Calculated properties

trigonal Ga2Al4AsSb5 in P3m1 was studied in Hartree-Fock, where its volume of the conventional unit cell equals 350.4 Å³, its number of formula units Z equals 1 and its volume per atom equals 29.20 Å³.
Within LAK, body-centered cubic niobium is found to have a volume of the conventional unit cell (2 atoms) of 38.65 Å³.
orthorhombic CdHg2Zn2Se5 in Imm2 was studied in GGA-PBEsol, where its unit cell volume equals 519.3 Å³, its number of formula units Z equals 2 and its volume per atom equals 25.96 Å³.
Within BLYP, ZrO2 in P42/nmc is found to have a unit cell volume of 72.40 Å³ and a number of formula units Z of 2.
rhombohedral Pd2Be in R-3m was studied in r²SCAN, where its volume of the conventional unit cell (hexagonal axes, Z = 3) equals 115.4 Å³.
Within MS2, cubic LaRuZn4 in F-43m is found to have a unit cell volume (Z = 4) of 391.8 Å³ and a volume per atom of 16.32 Å³.
MoO3-II in P21/m was studied in rev-vdW-DF2, where its conventional cell volume equals 102.1 Å³ and its number of formula units Z equals 2.
orthorhombic PtRu3Ge2Si2 in Amm2 was studied in MACE-MPA-0 (machine-learned potential), where its volume of the conventional unit cell equals 228.0 Å³ and its number of atoms in the cell equals 16.
Within r²SCAN, orthorhombic Ga5Al3As8 in Amm2 is found to have a cell volume V of 729.7 Å³, a number of formula units Z of 2 and a volume per atom of 22.80 Å³.
Within r²SCAN, orthorhombic rubidium monofluorophosphate in Pnma is found to have a unit cell volume (Z = 4) of 507.6 Å³.
Within PET-OMAD-S (machine-learned potential), orthorhombic HfZr2NbN4 in Cmmm is found to have a cell volume of 181.8 Å³ and a number of formula units Z of 2.
Within PET-OMat-S (machine-learned potential), Be3ZnS2Se2 in R3m is found to have a volume of the conventional unit cell (hexagonal axes, Z = 3) of 416.2 Å³.